Calculated properties

crystal; symmetry; theory; result
Nb₅ZrC₆; #123; r2SCAN; calculated band gap 0.00 eV
ZnCdBaSb₂; #62; HSE06+D3; energy of formation -0.64 eV per atom